Calculated properties

| compound | symmetry | method | excess of the least direct gap over the band gap with spin-orbit coupling in HSE06 [eV] |
|---|---|---|---|
| PbPoO3 | Pna21 | HSE06 with spin-orbit coupling | 0.12 |